| Crystal | Space group | System | Functional | Remark | Result | measured |
|---|---|---|---|---|---|---|
| Nb2Ni2Zn3 | C2/m, No. 12 | - | vdW-DF-cx | doubtful: it includes the strain energy of another functional's geometry | formation energy -0.2 eV per atom | - |
| C10H10N2O4 | P21/c, No. 14 | - | r2SCAN+rVV10 | - | shear modulus 4.3 GPa; Young's modulus 11.5 GPa; Poisson ratio 0.33; density 1.45 g/cm³; hydrostatic bulk modulus 10.7 GPa; universal anisotropy index 4.1 | - |
| CsIn2NpBr6 | R3, No. 146 | - | DFT-HSE06 | - | calculated band gap 3.5 eV | - |
| YMg2Ag4Zn | R-3m, No. 166 | - | DFT-r2SCAN | - | wavelength (dip in reflectance) 510 nm; reflectance (dip in reflectance) 57 % | - |
| AgPdV2S4 | P-3m1, No. 164 | - | DFT-r2SCAN | - | plasma frequency 1.89 eV; rms Fermi velocity 2.28 ×10⁵ m/s; resistivity times mean free path 35.4 ×10⁻¹⁶ Ω m²; lowest plasma frequency 0.73 eV; highest plasma frequency 2.25 eV; resistivity times mean free path along best axis 25.5 ×10⁻¹⁶ Ω m² | - |
| Ti2HgBr4 | C2/m, No. 12 | - | BEEF-vdW | - | formation energy -1.1 eV per atom | - |
| aluminum fluoride | P4/mbm, No. 127 | electrons | r2SCAN + SOC | - | highest power factor over relaxation time (300 K) 3.1 ×10¹⁰ W/(m K² s); highest power factor over relaxation time (600 K) 9.4 ×10¹⁰ W/(m K² s) | - |
| Zr3Rh2Sn3 | P-62m, No. 189 | 119Sn Mössbauer spectrum | DFT-r2SCAN | - | isomer shift against CaSnO3 or SnO2 (Sn) 1.81 mm/s; quadrupole splitting (Sn) 0.89 mm/s; field gradient Vzz (Sn) -10.5 ×10²¹ V/m²; field gradient's asymmetry (Sn) 0.34 | - |
| BaScSe3 | C2/m, No. 12 | - | r2SCAN+rVV10 | - | bulk modulus 38 GPa | - |
| magnesium germanium nitride | I-42d, No. 122 | substitutional O on the N site | r2SCAN with HSE06 band edges | further charges may be stable | unpaired electrons (charge +1) 0.00; unpaired electrons (charge 0) 1 | - |
| amorphous Ge19Te72S9 | - | - | r2SCAN+rVV10 | a learned potential made the glass; this method failed its lab check; its conductivities tend to be low | Allen-Feldman thermal conductivity at 300 K 0.124 W/(m K); thermal diffusivity at 300 K 0.108 mm²/s | - |
| ordered BaFe2As0.5P1.5 | Amm2, No. 38 | - | DFT-r2SCAN | - | states at the Fermi level 0.11 per eV per atom | - |
| SnIrTe | P21/c, No. 14 | - | DFT-r2SCAN | - | volume 23 Å³ per atom | - |
| Sr2NiTeO6 | I4/m | - | r2SCAN+U | - | energy above hull 0.0 meV/atom; density 6.12 g/cm³; formation energy with spin-orbit coupling -2.220 eV/atom | Sr2NiTeO6 (monoclinic distorted perovskite, C2/m): density 6.15 g/cm³ (X-ray density, X-ray diffraction) |
| Nb12Al3Sb | Pmmm, No. 47 | - | DFT-r2SCAN | - | field gradient Vzz (Sb) 2.19 ×10²¹ V/m²; field gradient's asymmetry (Sb) 0.07; quadrupole coupling size (Sb) 28.7 MHz; highest NQR line (Sb) 8.61 MHz | - |
| Pd2AuSn4(0001) surface | R-3m, No. 166 | 9.2 Å thick film | MS-PBEl | - | density of states within about 0.2 eV of the Fermi level 0.628 states/eV per atom | - |
| Na2S5(110)/SnO2(100) heterointerface | - | - | r2SCAN+rVV10 with HSE06 band edges | - | valence offset (film less substrate) 2.47 eV; conduction offset (film less substrate) 2.40 eV | - |
| ordered Cd0.8Zn0.2Te | R3m, No. 160 | - | Boltzmann equation in the hybrid HSE06 | - | share of the lattice thermal conductivity that is tunnelling between modes at 300 K by the Boltzmann equation in HSE06 2.22 %; ratio of the best direction's lattice thermal conductivity to the worst's at 300 K by the Boltzmann equation in HSE06 1.04; lattice thermal conductivity in its worst direction at 300 K by the Boltzmann equation in HSE06 4.45 W/(m K); mean width of the phonons, as a share of their frequency, at 300 K by the Boltzmann equation in HSE06 2.09 %; mean lattice thermal conductivity in HSE06 at 300 K 4.6 W/(m K) | - |
| BaB5O7F3 | Cmc21, No. 36 | - | DFT-r2SCAN | - | mean Bader charge (Ba) 1.73 e; mean Bader charge (B) 2.45 e; mean Bader charge (O) -1.63 e; mean Bader charge (F) -0.86 e | - |
| Ga2O3 | C2/m | Sb migration by the interstitial mechanism, β-phase, charge +3 | DFT-HSE06 | - | migration barrier (along [0 1 0]) 0.88 eV | - |
| ordered Mg0.5Cd0.5Se | P-4m2, No. 115 | - | r2SCAN+rVV10 shifted to the HSE06 gap | - | refractive index at long wavelengths 2.27; electronic permittivity 5.14; refractive index at 589 nm 2.42; birefringence at long wavelengths 0.003; birefringence at 589 nm 0.006; onset of direct absorption at 1 per μm 2.53 eV | - |
| AgPdSe4 | P2/m, No. 10 | - | DFT-r2SCAN | - | resistivity times mean free path along worst axis 51.7 ×10⁻¹⁶ Ω m² | - |
| strontium hexafluorotitanate | R-3m, No. 166 | - | DFT-r2SCAN | - | volume 13 Å³ per atom | - |
| Ta6RuRh | I4/mmm, No. 139 | - | DFT-r2SCAN | - | interband ε2 (0.5 eV) 98; interband ε2 (0.75 eV) 72; interband ε2 (1 eV) 54; interband ε2 (1.25 eV) 40; interband ε2 (1.5 eV) 35; interband ε2 (2 eV) 22 | - |
| zinc blende cadmium sulfide | F-43m, No. 216 | - | DFT-r2SCAN | signs depend on the cell's orientation | second-harmonic coefficient (d14) 16.4 pm/V | - |
| GdV0.25Ga0.75O3 | Pnma | random alloy | r2SCAN+U | - | mixing energy 1.5 meV/atom; interaction parameter 0.039 eV per shared site; net spin moment 1.30 μB/atom; density 7.94 g/cm³; volume above Vegard's law 0.0 % | - |
| Tl3Er2YSe6 | C2/m, No. 12 | - | r2SCAN+rVV10 | - | field gradient Vzz (Y) 0.94 ×10²¹ V/m²; field gradient's asymmetry (Y) 0.21 | - |
| Cu2CdSnTe4(001) covered by As2Te3(201) | - | - | r2SCAN+rVV10 | - | work of separation 0.261 J/m²; shortest distance across 2.61 Å; interface dipole -0.221 eV | - |
| CaGa2 | P63/mmc, No. 194 | - | DFT-r2SCAN | - | electrons per atom (filled shells, Ga 4s) 1.2; band centre from the Fermi level (filled shells, Ga 4s) -6.95 eV; electrons per atom (filled shells, Ga 4p) 2.5; band centre from the Fermi level (filled shells, Ga 4p) -2.95 eV | - |
| NaPaBrCl4 | C2/m | - | r2SCAN+rVV10 shifted to the HSE06 gap | - | onset of direct absorption at 1 per μm 4.44 eV; calculated onset above band gap 1.39 eV; onset of direct absorption at 10 per μm 6.14 eV; direct absorption at 589 nm 0.00 per μm; efficiency of an ideal solar cell 0.5 μm thick by direct absorption 0.4 % | - |
| Sr2PdO3(1 1 0) surface | Pmm2, No. 25 | - | r2SCAN+rVV10 | - | surface energy 1.5 J/m² | - |
| TlAg3ZrSe4 | P-43m, No. 215 | - | r2SCAN+rVV10 | - | electron density of states mass 1.3 m_e; effective density of conduction states at 300 K 3.7e+19 per cm³; distance to the next conduction band 0.68 eV; hole mass 0.84 m_e; hole density of states mass 2.3 m_e; effective density of valence states at 300 K 8.9e+19 per cm³ | - |